{"compound": "monoclinic C2P4O4S4F4", "space_group": "P2/c", "method": "r2SCAN+rVV10", "shortest C–F bond length [Å]": 1.35, "shortest P–O bond length [Å]": 1.62, "shortest P–S bond length [Å]": 1.87}
{"compound": "RbLi2PaBr8", "space_group": "C2/m", "method": "r2SCAN+rVV10", "shortest Li–Br bond length [Å]": 2.43, "shortest Pa–Br bond length [Å]": 2.70, "shortest Rb–Br bond length [Å]": 3.26}
{"compound": "Y12Co6Zn", "space_group": "Im-3", "method": "r2SCAN meta-GGA", "dNN(Co–Co) [Å]": 2.17, "shortest Y–Co bond length [Å]": 2.72, "shortest Y–Zn bond length [Å]": 3.45}
{"compound": "monoclinic Mn2Cr(PO4)3", "space_group": "C2/c", "method": "r2SCAN+U", "shortest P–O bond length [Å]": 1.49, "shortest Mn–O bond length [Å]": 1.85, "shortest Cr–O bond length [Å]": 1.99}
{"compound": "Sb2Se2S", "space_group": "R3m", "method": "r2SCAN+rVV10", "shortest Sb–S bond length [Å]": 2.68, "shortest Sb–Se bond length [Å]": 2.78}
{"compound": "monoclinic Na2Cr2TiSe6", "space_group": "C2/m", "method": "r2SCAN meta-GGA", "shortest Cr–Se bond length [Å]": 2.55, "shortest Ti–Se bond length [Å]": 2.57, "shortest Na–Se bond length [Å]": 2.96}
{"compound": "TlCu(SeO4)(OH)", "space_group": "P21/m", "method": "r2SCAN+rVV10", "shortest H–O bond length [Å]": 0.97, "shortest Se–O bond length [Å]": 1.63, "shortest Cu–O bond length [Å]": 1.91, "shortest Tl–O bond length [Å]": 2.64}
{"compound": "Mn2GeS4", "space_group": "Pnma", "method": "r2SCAN meta-GGA", "shortest Ge–S bond length [Å]": 2.19, "shortest Mn–S bond length [Å]": 2.51}
{"compound": "orthorhombic ordered PtIn0.5Ga1.5", "space_group": "Pmc2_1", "method": "r2SCAN meta-GGA", "shortest Pt–Ga bond length [Å]": 2.52, "shortest Pt–In bond length [Å]": 2.78}
{"compound": "tetragonal Y2RhIrB2N2", "space_group": "P-4m2", "method": "r2SCAN meta-GGA", "shortest B–N bond length [Å]": 1.49, "shortest Ir–B bond length [Å]": 2.19, "shortest Rh–B bond length [Å]": 2.19, "shortest Y–N bond length [Å]": 2.28}
{"compound": "monoclinic RbCl5", "space_group": "Cm", "method": "r2SCAN+rVV10", "dNN(Cl–Cl) [Å]": 2.04, "shortest Rb–Cl bond length [Å]": 3.24}
{"compound": "cubic LiZrPdAl", "space_group": "F-43m", "method": "r2SCAN meta-GGA", "shortest Li–Al bond length [Å]": 2.74, "shortest Li–Zr bond length [Å]": 2.74, "shortest Zr–Pd bond length [Å]": 2.74}
{"compound": "C38H20N4O2", "space_group": "P-1", "method": "r2SCAN+rVV10", "shortest C–H bond length [Å]": 1.08, "shortest C–N bond length [Å]": 1.16, "shortest C–O bond length [Å]": 1.33, "dNN(C–C) [Å]": 1.37}
{"compound": "Sr2AuIn3", "space_group": "Fmmm", "method": "r2SCAN meta-GGA", "shortest Au–In bond length [Å]": 2.79, "shortest Sr–In bond length [Å]": 3.45}
{"compound": "cubic RbTaI6", "space_group": "F-43m", "method": "r2SCAN+rVV10", "shortest Ta–I bond length [Å]": 2.75, "shortest Rb–I bond length [Å]": 4.00}
{"compound": "monoclinic Li2Fe(AsO4)(CO3)", "space_group": "P2_1/m", "method": "r2SCAN+U", "shortest C–O bond length [Å]": 1.26, "shortest As–O bond length [Å]": 1.67, "shortest Fe–O bond length [Å]": 1.95, "shortest Li–O bond length [Å]": 2.01}